Computed values

| Compound | Symmetry | Functional | Maximum zone-centre vibrational frequency of the computational cell [cm⁻¹] | Largest on-site spin moment [Bohr magnetons] |
|---|---|---|---|---|
| O<sub>4</sub>TaV | I4<sub>1</sub>md, no. 109 | DFT (r2SCAN) | 843.0 | 1.621 |